Task: estimate the HSE06 hybrid DFT result for the Sc-Ni-Pt-Cu compound Sc6NiPt3Cu6 in P-6 (external pressure of 6 GPa).
Answer: calculated bandgap 0.00 eV

Q: What does PET-OMat-S (machine-learned potential) give for ZrNi2Cd3 in P6/mmm?
A: The c44 is 47.31 GPa, the Poisson's ratio from the Hill-averaged bulk and shear moduli is 0.330, the longitudinal wave speed cL in a polycrystal is 4.398 km/s, the transverse acoustic velocity vT in polycrystalline form is 2.218 km/s and the elastic Debye temperature θD is 281.5 K.